Computed values

8H-carborundum by r2SCAN meta-GGA (remark: signs depend on the cell's orientation) => second-harmonic coefficient (d33) 11.2 pm/V, second-harmonic coefficient (d31) -5.65 pm/V